SmPd2Ga (Pnma) was studied in r²SCAN, where its C11 equals 135 GPa, its C12 equals 108 GPa, its C13 equals 90.2 GPa, its C22 equals 189 GPa, its C23 equals 83.6 GPa and its C33 equals 149 GPa.
Within linear response in r2SCAN, Sc5O4N (I4/m) (spin-orbit: if heavy) is found to have a λ of 0.61.
Mg2GeO4 (Imma) (+1% strain applied along the [001] axis) was studied in HSE, where its lowest zone-center optical phonon frequency (negative if imaginary) equals 159.2 cm-1.
Within HSE, Ge5As4P25 (P-1) is found to have a calculated band gap of 0.84 eV.
NiRuP (P4/nmm) was studied in r²SCAN, where its color coordinate L* equals 78, its CIE a* equals 0.00, its b* coordinate in CIELAB colour space equals 8 and its chroma (C*ab) equals 8.
HfMoGa (Imma) was studied in r²SCAN, where its unscreened Drude plasma energy equals 4.31 eV, its smallest principal Drude plasma energy ħω_p equals 4.24 eV, its position of the lowest plasmon resonance equals 18.50 eV, its localised surface plasmon Q factor (−ε1/ε2) for 633 nm light equals 0.00, its total solar absorptance of an opaque surface equals 41 % and its T_vis of a 10 nm film equals 19 %.
NaLi2UCl6 (R3) was studied in r2SCAN+U, where its size of the spin moment per uranium atom with spin-orbit interaction included equals 2.61 μB and its net spin magnetisation including spin-orbit coupling equals 2.90 μB per formula unit.
Within r2SCAN+rVV10, BaEuH2I2 (P4mm) is found to have a size of the spin moment per europium atom with spin-orbit interaction included of 6.76 μB.
KNH2SO3 (Pbcm) was studied in r²SCAN, where its rms displacement u_rms of O along [100] at T = 298 K equals 0.169 Å, its u_rms(O) along b at 298 K equals 0.157 Å and its rms vibrational amplitude of oxygen in the c direction at 298 K equals 0.151 Å.
Within r²SCAN, Pt9InAl2 (P4/mmm) is found to have an ε″ (interband, 0.5 eV) of 25, an ε″ (interband, 0.75 eV) of 21, an ε″ (interband, 1 eV) of 26, an ε″ (interband, 1.25 eV) of 26, an ε″ (interband, 1.5 eV) of 24 and an ε″ (interband, 2 eV) of 38.
Within r²SCAN, NbV2 (P63/mmc) is found to have a number of electrons in occupied 4d states per Nb atom of 4.3, an occupied Nb 4d band center relative to the Fermi level of -1.54 eV, a number of electrons in occupied 3d states per V atom of 4.0 and an occupied V 3d band center relative to the Fermi level of -1.29 eV.
YFe2Al2 (I4/mmm) was studied in mBEEF, where its average DOS within approximately ±0.2 eV of the Fermi level equals 0.653 states/eV per atom, its spin polarization near EF equals -10.70 % and its maximum local spin moment equals 2.009 μB.
Mg2Hg2Se3Te (P3m1) (+2% biaxial strain in the (0001) plane, other dimensions held) was studied in AM05, where its strain energy equals 6.940 meV/atom and its ⟨σ∥⟩ (tension positive) equals 1.820 GPa.
Within r²SCAN, Sm3NiAlO7 (P63) is found to have a bulk elastic modulus of 130 GPa.
CsHgBi (Cmcm) was studied in r²SCAN, where its calculated band gap equals 0.57 eV.
PdAg3Au3In5 (P3m1) was studied in HSE, where its atomic volume equals 21.9 Å³/atom.
Within r²SCAN, SrCaO2 (I41/amd) is found to have a hull distance of 35 meV/atom, an E_coh of 5.45 eV per atom and a D_calc of 4.27 g/cm³.
PtSe2 (P63/mmc) was studied in rev-vdW-DF2, where its average DOS within approximately ±0.2 eV of the Fermi level equals 0.561 states/eV per atom and its energy per atom referenced to the P21/c structure equals 253.9 meV/atom.
Ta4NbB6 (Cmmm) was studied in r²SCAN, where its intraband plasma frequency equals 5.10 eV, its RMS Fermi velocity equals 6.83 ×10⁵ m/s, its ρλ equals 13.4 ×10⁻¹⁶ Ω m², its minimum plasma frequency equals 4.79 eV, its maximum plasma frequency equals 5.37 eV and its ρ0λ along the best axis equals 12.0 ×10⁻¹⁶ Ω m².
Cd2HgSe3 (Cc) (under biaxial strain of -1.5% in the (001) plane) was studied in GGA-PBEsol, where its lowest zone-center optical phonon frequency (negative if imaginary) equals 24.22 cm-1.
Within r2SCAN with HSE06's shift, amorphous 56.1ZnO·22.3Ga2O3·18In2O3·3.6Al2O3 (remark: a learned potential made the glass) is found to have a refractive index at 633 nm of 1.982.
La2CuTiS5 (Cmc21) (calculated at 600 K) was studied in r²SCAN, where its 50% thermal conductivity accumulation frequency equals 44 cm-1 and its 90% thermal conductivity accumulation frequency equals 112 cm-1.
LaPd2GaGe (P4/nmm) was studied in r²SCAN, where its partial DOS of Ge 4p states at EF per eV and Ge atom equals 0.69.
Within r2SCAN+U+rVV10, MoBr3Cl (C2/m) is found to have a μ_Mo of 1.95 μB.
Within r²SCAN, Y2Ni3AgSn4 (P-4m2) is found to have an atomic volume of 20.0 Å³/atom.
Within r²SCAN, Ag2Au7Ga2 (Immm) is found to have a partial DOS of Ag 4d states at EF per eV and Ag atom of 0.050, a partial DOS of Au 5d states at EF per eV and Au atom of 0.075, a partial DOS of Ga 4s states at EF per eV and Ga atom of 0.11 and a partial DOS of Ga 4p states at EF per eV and Ga atom of 0.34.
A Nb(Cu) center in sulvanite Cu3NbS4 was studied in r2SCAN with HSE06 band edges, where its trap level Et − Ev (+/0) equals 1.28 eV, its donor ionization energy (+/0) equals 1.35 eV, its acceptor ionization energy (0/-) equals 2.17 eV and its trap depth Ec − Et (0/-) equals 0.46 eV.
P-31m BaSb2O6(10-12) with a Fdd2 TiP2S6(100) overlayer was studied in r2SCAN+rVV10, where its ideal work of separation equals 0.49 J/m², its minimum distance across the interface d_min equals 1.77 Å and its interface dipole potential equals 0.09 eV.
A Si(O) center in a-Ta28.57O71.43 (arithmetic mean over sites) was studied in r²SCAN (remark: the same calculation in HSE06 failed its lab check; a learned potential made the glass), where its trap level Et − Ev (2+/+) equals 3.37 eV, its trap level Et − Ev (+/0) equals 2.96 eV, its acceptor ionization energy (0/-) equals 3.56 eV, its trap level Et − Ev (-/2-) equals 3.50 eV, its trap level Et − Ev (2+/0) equals 3.16 eV and its trap level Et − Ev (0/2-) equals 3.53 eV.
Within HSE, K2Na2CeS4 (C2/m) is found to have a calculated band gap of 2.19 eV.
Within r2SCAN+rVV10, NaTlSrCl6 (P-31c) is found to have a minimum thallium–chlorine bond distance d_min of 2.61 Å, a minimum sodium–chlorine bond distance d_min of 2.82 Å and a minimum strontium–chlorine bond distance d_min of 2.89 Å.
Within MACE-MPA-0 (machine-learned potential), the (001) surface of LuNbO4 (C2/m) (13.5 Å film) is found to have an E_surf of 1.04 J/m².